Computed values

crystal  space group  theory  result
Mg2Ag6In  P42/mnm  DFT-r2SCAN  electrons per atom (filled shells, Ag 4d) 9.9; band centre from the Fermi level (filled shells, Ag 4d) -5.17 eV; electrons per atom (filled shells, In 5s) 1.5; band centre from the Fermi level (filled shells, In 5s) -6.02 eV; electrons per atom (filled shells, In 5p) 3.1; band centre from the Fermi level (filled shells, In 5p) -3.17 eV
MnSi3P3  P21  DFT-r2SCAN  electrons per atom (filled shells, Mn 3d) 5.8; band centre from the Fermi level (filled shells, Mn 3d) -2.71 eV; electrons per atom (filled shells, Si 3p) 2.6; electrons per atom (filled shells, P 3p) 3.7; band centre from the Fermi level (filled shells, P 3p) -4.51 eV
tetragonal CaAg$_2$BiSb  No. 129  r2SCAN+rVV10  electrons per atom (filled shells, Ag 4d) 9.8; band centre from the Fermi level (filled shells, Ag 4d) -5.25 eV; electrons per atom (filled shells, Bi 6s) 1.9; band centre from the Fermi level (filled shells, Bi 6s) -11.07 eV; electrons per atom (filled shells, Bi 6p) 3.6; band centre from the Fermi level (filled shells, Bi 6p) -3.15 eV
cubic Li$_3$Hg  No. 225  DFT-r2SCAN  electrons per atom (filled shells, Hg 5d) 10; band centre from the Fermi level (filled shells, Hg 5d) -7.53 eV
GdOsB4  Pbam  DFT-r2SCAN  electrons per atom (filled shells, B 2p) 2.4; band centre from the Fermi level (filled shells, B 2p) -5.04 eV
tetragonal Cu$_5$Ag$_2$  No. 139  DFT-r2SCAN  electrons per atom (filled shells, Cu 3d) 9.8; band centre from the Fermi level (filled shells, Cu 3d) -2.89 eV; electrons per atom (filled shells, Ag 4d) 9.9; band centre from the Fermi level (filled shells, Ag 4d) -5.01 eV
rhombohedral Sr$_3$SmRhO$_6$  No. 167  DFT-r2SCAN  electrons per atom (filled shells, Sm 5d) 1.4; band centre from the valence band top (filled shells, Sm 5d) -3.39 eV; electrons per atom (filled shells, Rh 4d) 7.3; band centre from the valence band top (filled shells, Rh 4d) -2.42 eV; electrons per atom (filled shells, O 2p) 5.1; band centre from the valence band top (filled shells, O 2p) -2.91 eV
Sr2RhSbO6  P21/c  DFT-r2SCAN  electrons per atom (filled shells, O 2p) 5.1; band centre from the valence band top (filled shells, O 2p) -3.52 eV
tetragonal Y$_2$Pd$_4$SnGe$_3$  No. 115  DFT-r2SCAN  electrons per atom (filled shells, Y 4d) 1.9; band centre from the Fermi level (filled shells, Y 4d) -2.37 eV; electrons per atom (filled shells, Pd 4d) 9.3; band centre from the Fermi level (filled shells, Pd 4d) -3.69 eV; electrons per atom (filled shells, Sn 5s) 1.3; band centre from the Fermi level (filled shells, Sn 5s) -7.93 eV
monoclinic C$_{16}$H$_{18}$O$_8$Zn  No. 5  r2SCAN+rVV10  electrons per atom (filled shells, Zn 3d) 10; band centre from the valence band top (filled shells, Zn 3d) -5.04 eV; electrons per atom (filled shells, H 1s) 0.6; band centre from the valence band top (filled shells, H 1s) -6.00 eV; electrons per atom (filled shells, C 2p) 2.7; band centre from the valence band top (filled shells, C 2p) -4.94 eV
tetragonal Ca$_2$Cu$_4$GaSn$_3$  No. 115  DFT-r2SCAN  electrons per atom (filled shells, Sn 5s) 1.6; band centre from the Fermi level (filled shells, Sn 5s) -7.60 eV; electrons per atom (filled shells, Sn 5p) 3.5; band centre from the Fermi level (filled shells, Sn 5p) -2.73 eV
monoclinic C$_4$H$_{10}$BrNO  No. 14  r2SCAN+rVV10  electrons per atom (filled shells, N 2p) 3.6; band centre from the valence band top (filled shells, N 2p) -7.55 eV; electrons per atom (filled shells, Br 4p) 5.7; band centre from the valence band top (filled shells, Br 4p) -0.44 eV
tetragonal La$_2$Ni$_3$ZnAs$_4$  No. 115  DFT-r2SCAN  electrons per atom (filled shells, La 5d) 2.3; electrons per atom (filled shells, La 4f) 0.2; band centre from the Fermi level (filled shells, La 4f) -1.98 eV; electrons per atom (filled shells, Ni 3d) 8.9; band centre from the Fermi level (filled shells, Ni 3d) -2.13 eV; electrons per atom (filled shells, Zn 3d) 9.9
orthorhombic La$_3$RhSn$_2$  No. 62  DFT-r2SCAN  electrons per atom (filled shells, Sn 5s) 1.3; band centre from the Fermi level (filled shells, Sn 5s) -7.14 eV; electrons per atom (filled shells, Sn 5p) 2.9; band centre from the Fermi level (filled shells, Sn 5p) -1.72 eV
Pb3(SeO3)2I2  C2/c  DFT-r2SCAN  electrons per atom (filled shells, Pb 6s) 1.9; band centre from the valence band top (filled shells, Pb 6s) -5.94 eV; electrons per atom (filled shells, Pb 6p) 1.1; band centre from the valence band top (filled shells, Pb 6p) -3.15 eV; electrons per atom (filled shells, Se 4p) 2.1; band centre from the valence band top (filled shells, Se 4p) -5.05 eV
MgRuNbO6  P42nm  DFT-r2SCAN  electrons per atom (filled shells, Ru 4d) 5.5; band centre from the valence band top (filled shells, Ru 4d) -4.23 eV; electrons per atom (filled shells, Nb 4d) 2.5; band centre from the valence band top (filled shells, Nb 4d) -4.28 eV; electrons per atom (filled shells, O 2p) 4.9; band centre from the valence band top (filled shells, O 2p) -3.06 eV
ilmenite sodium metaantimonate  No. 148  DFT-r2SCAN  electrons per atom (filled shells, Sb 5s) 0.7; band centre from the valence band top (filled shells, Sb 5s) -7.13 eV; electrons per atom (filled shells, Sb 5p) 1.1; band centre from the valence band top (filled shells, Sb 5p) -3.70 eV; electrons per atom (filled shells, O 2p) 5.1; band centre from the valence band top (filled shells, O 2p) -1.57 eV
orthorhombic CaMgNi$_2$In$_4$  No. 38  DFT-r2SCAN  electrons per atom (filled shells, Ni 3d) 9.0; band centre from the Fermi level (filled shells, Ni 3d) -1.57 eV; electrons per atom (filled shells, In 5s) 1.2; band centre from the Fermi level (filled shells, In 5s) -5.79 eV; electrons per atom (filled shells, In 5p) 2.5; band centre from the Fermi level (filled shells, In 5p) -2.98 eV
hexagonal SmRu$_3$B$_2$  No. 191  DFT-r2SCAN  electrons per atom (filled shells, Sm 5d) 2.1; band centre from the Fermi level (filled shells, Sm 5d) -2.41 eV; electrons per atom (filled shells, Ru 4d) 7.2; band centre from the Fermi level (filled shells, Ru 4d) -2.55 eV; electrons per atom (filled shells, B 2p) 2.3; band centre from the Fermi level (filled shells, B 2p) -3.78 eV
SmRu2Ge2  I4/mmm  DFT-r2SCAN  electrons per atom (filled shells, Sm 5d) 2.0; band centre from the Fermi level (filled shells, Sm 5d) -2.59 eV; electrons per atom (filled shells, Ru 4d) 7.5; band centre from the Fermi level (filled shells, Ru 4d) -2.21 eV; electrons per atom (filled shells, Ge 4s) 1.3; band centre from the Fermi level (filled shells, Ge 4s) -9.27 eV
hexagonal La$_2$Ir$_{12}$P$_7$  No. 174  DFT-r2SCAN  electrons per atom (filled shells, La 5d) 2.4; band centre from the Fermi level (filled shells, La 5d) -3.99 eV; electrons per atom (filled shells, La 4f) 0.3; band centre from the Fermi level (filled shells, La 4f) -2.61 eV; electrons per atom (filled shells, Ir 5d) 7.9; band centre from the Fermi level (filled shells, Ir 5d) -3.72 eV
monoclinic K$_2$CdZn$_2$Te$_4$  No. 12  r2SCAN+rVV10  electrons per atom (filled shells, Te 5s) 1.9; band centre from the valence band top (filled shells, Te 5s) -10.96 eV; electrons per atom (filled shells, Te 5p) 5.1; band centre from the valence band top (filled shells, Te 5p) -2.27 eV
monoclinic Li$_2$Sn(OH)$_6$ (lithium hexahydroxostannate)  No. 14  DFT-r2SCAN  electrons per atom (filled shells, H 1s) 0.3; band centre from the valence band top (filled shells, H 1s) -4.99 eV
trigonal ZrNbSnC  No. 164  DFT-r2SCAN  electrons per atom (filled shells, Zr 4d) 3.0; band centre from the Fermi level (filled shells, Zr 4d) -2.88 eV; electrons per atom (filled shells, Nb 4d) 4.2; band centre from the Fermi level (filled shells, Nb 4d) -3.11 eV; electrons per atom (filled shells, Sn 5s) 1.4; band centre from the Fermi level (filled shells, Sn 5s) -7.79 eV
hexagonal Y$_8$ZnIn$_3$  No. 186  DFT-r2SCAN  electrons per atom (filled shells, In 5p) 2.6; band centre from the Fermi level (filled shells, In 5p) -1.76 eV
orthorhombic Sc$_4$CuGa$_3$  No. 25  DFT-r2SCAN  electrons per atom (filled shells, Sc 3d) 1.8; band centre from the Fermi level (filled shells, Sc 3d) -1.51 eV; electrons per atom (filled shells, Cu 3d) 9.7; band centre from the Fermi level (filled shells, Cu 3d) -3.36 eV; electrons per atom (filled shells, Ga 4s) 1.2; band centre from the Fermi level (filled shells, Ga 4s) -6.55 eV
trigonal LaSc$_2$S$_3$  No. 164  DFT-r2SCAN  electrons per atom (filled shells, La 5d) 2.2; electrons per atom (filled shells, La 4f) 0.2; band centre from the Fermi level (filled shells, La 4f) -2.38 eV; electrons per atom (filled shells, Sc 3d) 1.9; band centre from the Fermi level (filled shells, Sc 3d) -3.64 eV; electrons per atom (filled shells, S 3p) 4.7
triclinic Na$_6$HfF$_{12}$  No. 2  DFT-r2SCAN  electrons per atom (filled shells, Hf 5d) 1.5; band centre from the valence band top (filled shells, Hf 5d) -3.72 eV; electrons per atom (filled shells, F 2p) 5.6; band centre from the valence band top (filled shells, F 2p) -2.14 eV
monoclinic GdI$_2$Cl  No. 12  r2SCAN+rVV10  electrons per atom (filled shells, Gd 5d) 1.7; electrons per atom (filled shells, Gd 4f) 7.1; band centre from the valence band top (filled shells, Gd 4f) -4.53 eV; electrons per atom (filled shells, I 5p) 5.3; band centre from the valence band top (filled shells, I 5p) -1.29 eV; electrons per atom (filled shells, Cl 3p) 5.4
monoclinic Mg$_2$Rh$_3$Ga$_2$  No. 12  DFT-r2SCAN  electrons per atom (filled shells, Rh 4d) 8.7; band centre from the Fermi level (filled shells, Rh 4d) -2.18 eV; electrons per atom (filled shells, Ga 4s) 1.2; band centre from the Fermi level (filled shells, Ga 4s) -6.86 eV; electrons per atom (filled shells, Ga 4p) 2.2; band centre from the Fermi level (filled shells, Ga 4p) -3.42 eV
tetragonal K$_4$CaUSi$_4$O$_{14}$  No. 118  DFT-r2SCAN  electrons per atom (filled shells, K 3p) 6.0; band centre from the valence band top (filled shells, K 3p) -11.80 eV; electrons per atom (filled shells, U 6d) 1.8; band centre from the valence band top (filled shells, U 6d) -3.39 eV; electrons per atom (filled shells, U 5f) 2.5; band centre from the valence band top (filled shells, U 5f) -1.93 eV
tetragonal OsO$_2$ (osmium(IV) oxide)  No. 136  DFT-r2SCAN  electrons per atom (filled shells, Os 5d) 5.8; band centre from the Fermi level (filled shells, Os 5d) -3.08 eV; electrons per atom (filled shells, O 2p) 4.8; band centre from the Fermi level (filled shells, O 2p) -5.85 eV